Computed values

MnPtSb6 (C2/m) by DFT-r2SCAN -> volume of the unit cell (32 atoms) 852.5 Å³
Hf4Pt4Zn3Cd (P-1) by DFT-r2SCAN -> volume of the unit cell (12 atoms) 208.7 Å³
TlMnBr6 (C2/m) by r2SCAN+U+rVV10 -> volume of the unit cell (Z = 2) 471.0 Å³, volume per atom 29.44 Å³
HgIn4Sb4Se (Cm) by optPBE-vdW -> volume of the unit cell (20 atoms) 720.5 Å³